## Ag2In2O3S in Pm, No. 6
SevenNet-l3i5 (machine-learned potential) results
conventional cell volume: 131.9 Å³
number of formula units Z: 1
volume per atom: 16.49 Å³